{"formula": "La2CuAlS5", "sg": "Cmc2_1, no. 36", "case": "at 600 K", "xc": "r2SCAN", "single-grain lattice thermal conductivity κl (a axis, 100 nm grain) [W m-1 K-1]": 1.3, "intragranular κ_lat along the b axis (grain size 100 nm) [W m-1 K-1]": 0.58, "lattice contribution to the thermal conductivity along c within one grain of size 100 nm [W m-1 K-1]": 0.72}
{"formula": "La2RuCu3Ga4", "sg": "P-4m2, no. 115", "xc": "r2SCAN", "Vzz at the La nucleus [×10²¹ V/m²]": 1.11, "quadrupole asymmetry parameter for lanthanum": 0.34, "La NQCC (absolute value) [MHz]": 5.53, "frequency of the uppermost La NQR line [MHz]": 1.17}
{"formula": "Ba2SrFeO6", "sg": "I4/m, no. 87", "xc": "PBEsol+DMFT", "largest local d moment surviving at long times in the paramagnet [μB]": 2.672, "largest instantaneous d-shell magnetic moment [μB]": 2.970}
{"formula": "Mg2Pt3Ge", "sg": "R-3m, no. 166", "xc": "r2SCAN", "spectral extent of optical hyperbolicity [eV]": 0.00, "average interband dielectric loss factor ε″ over the 800–2500 nm band": 40}